First-principles data

1. MgHfIrPt (F-43m, no. 216): r2SCAN 5d orbital population per Hf atom (occupied states) 3.1, Hf 5d-band center vs. EF (occupied states) -3.61 eV, 5d orbital population per Ir atom (occupied states) 8.2, Ir 5d-band center vs. EF (occupied states) -3.06 eV, 5d orbital population per Pt atom (occupied states) 9.0, Pt 5d-band center vs. EF (occupied states) -4.13 eV
2. HgCdTe2 (Cm), (30-1) surface, ending in HgCdTe2 over HgCdTe2, from the bulk band edges: HSE06 VBM depth below vacuum 5.46 eV
3. double perovskite Ba2ScTaO6, titanium-on-tantalum substitution: r2SCAN with HSE06 band edges ZPL (e⁻ capture at q = 0) 3.89 eV, Franck-Condon shift dFC for capture of an electron by a center of charge 0 0.89 eV, average phonon energy ⟨ħω⟩ for electron trapping at a defect of charge 0 57 meV, lower bound on the electron–phonon coupling strength (Huang–Rhys S) for electron capture at defect charge 0 15.6, classical activation energy for non-radiative electron capture by a centre of charge 0 2.53 eV, luminescence peak if a centre of charge 0 captures an electron radiatively 3.00 eV
4. Tl2SnS3 (C2/m, no. 12), after r2SCAN+rVV10 structural relaxation: DD-r2SCANH with spin-orbit coupling calculated band gap 1.45 eV [experimental value: band gap 1.44 eV (indirect)]
5. Ru4RhGa5 (P4/mmm, no. 123): r2SCAN bulk resistivity times mean free path along the axis where the product is largest 13.0 ×10⁻¹⁶ Ω m², degree of transport spin polarisation 0.0 %
6. C2H4O2SSe (Pc, no. 7), at 4.5 gigapascals: HSE06+D3(BJ) lowest optical phonon frequency at Γ (imaginary shown as negative) 42.76 cm⁻¹
7. CaLa5Mg6 (Cmmm, no. 65): r2SCAN net spin moment 0.03 μB per atom
8. LaWN3 (R3c), electrons: HSE06 + SOC Seebeck coefficient (1e+18 cm⁻³ doping, 900 K) -741 μV/K, Seebeck coefficient (1e+19 cm⁻³ doping, 900 K) -543 μV/K, Seebeck coefficient (1e+20 cm⁻³ doping, 900 K) -345 μV/K, Seebeck coefficient (1e+21 cm⁻³ doping, 900 K) -158 μV/K
9. TlMgBr2Cl (P4/mmm, no. 123): r2SCAN shifted to the HSE06 gap + SOC ordinary index no at 589 nm (E ⊥ c) 2.06, refractive index for 589 nm light polarised parallel to the c-axis 2.08
10. K2Cu3CdF12 (R-3m, no. 166): r2SCAN Cu quadrupolar coupling magnitude 50.1 MHz, highest Cu NQR frequency 25.1 MHz, electric field gradient (EFG) Vzz at cadmium nuclei 11.5 ×10²¹ V/m², cadmium electric field gradient (EFG) asymmetry parameter 0.10
11. KAgP2O6 (P2_1/c, no. 14), at a temperature of 300 K: r2SCAN frequency at which the normalised accumulated lattice thermal conductivity for 100 nm crystallites reaches 50% 45 cm⁻¹, frequency at which the normalised accumulated lattice thermal conductivity for 100 nm crystallites reaches 90% 692 cm⁻¹
12. Lu4AlN3 (P6_3/mmc, no. 194), (10-10)-oriented surface: r2SCAN+rVV10 γ_surf 1.65 J/m2